r2SCAN+rVV10 run on BaPt2 (Fd-3m) finished: volume of the conventional unit cell (Z = 8) = 501.4 Å³
MACE-MPA-0 (machine-learned potential) run on Ag3UO4 (I4/mmm) finished: volume of the conventional unit cell = 246.8 Å³, number of formula units Z = 2
PET-MAD-S 1.6 (machine-learned potential) run on Y2RuF2 (I4/mmm) finished: volume of the conventional unit cell = 161.8 Å³, number of atoms in the cell = 10, volume per atom = 16.18 Å³
PBEsol run on PdRu8 (I4/mmm) finished: volume of the conventional unit cell (Z = 2) = 242.9 Å³, volume per atom = 13.49 Å³
PET-OMat-S (machine-learned potential) run on Ba2MgSeO6 (Fm-3m) finished: volume of the conventional unit cell (40 atoms) = 526.8 Å³
PBE run on InSe (P63mc) finished: volume of the conventional unit cell = 133.8 Å³, number of atoms in the cell = 4
r2SCAN+rVV10 run on RbTbZnTe3 (Cmcm) finished: volume of the conventional unit cell (24 atoms) = 812.4 Å³
r2SCAN run on Sc2CaSnO6 (R3) finished: volume of the conventional unit cell (hexagonal axes) = 373.0 Å³, number of atoms in the cell = 30
r2SCAN+rVV10 run on LiPu2Cl6 (P21/c) finished: volume of the conventional unit cell = 412.2 Å³, number of formula units Z = 2
r2SCAN+rVV10 run on MgTl2P2 (P63/mmc) finished: volume of the conventional unit cell (Z = 2) = 238.1 Å³, volume per atom = 23.81 Å³
PBEsol run on Sc3Ti5N8 (R-3m) finished: volume of the conventional unit cell (hexagonal axes, Z = 3) = 475.0 Å³
PBEsol run on GaAl2N3 (P3m1) finished: volume of the conventional unit cell (6 atoms) = 64.66 Å³
r2SCAN+D3(BJ) run on Te (C2) finished: volume of the conventional unit cell = 206.2 Å³, number of atoms in the cell = 6
PBEsol run on La2FeGaC (P4/mmm) finished: volume of the conventional unit cell = 101.8 Å³, number of formula units Z = 1
PBE run on ZrMnSi (Pnma) finished: volume of the conventional unit cell = 188.9 Å³, number of atoms in the cell = 12
r2SCAN run on Li2O2 (Pnma) finished: volume of the conventional unit cell (16 atoms) = 128.8 Å³
SevenNet-l3i5+D3(BJ) (machine-learned potential) run on InGa3Te2Se2 (Cm) finished: volume of the conventional unit cell (16 atoms) = 462.9 Å³
PBE run on 8H-SiC finished: volume of the conventional unit cell = 167.9 Å³, number of formula units Z = 8, volume per atom = 10.50 Å³
PBE run on TiVP4O14 (P1) finished: volume of the conventional unit cell (20 atoms) = 267.2 Å³
HSE06 run on Nb3Ni2Si3Ge (Cm) finished: volume of the conventional unit cell (Z = 2) = 253.0 Å³
PET-MAD-S 1.6 (machine-learned potential) run on tetragonal CsPbI3 finished: volume of the conventional unit cell (Z = 2) = 492.2 Å³
r2SCAN run on Li6SrHf2Zr2N8 (R-3m) finished: volume of the conventional unit cell (hexagonal axes, 57 atoms) = 622.4 Å³
r2SCAN run on MgScIrGe (F-43m) finished: volume of the conventional unit cell = 255.3 Å³, number of formula units Z = 4
r2SCAN run on V2CN (P4/mmm) finished: volume of the conventional unit cell (4 atoms) = 35.11 Å³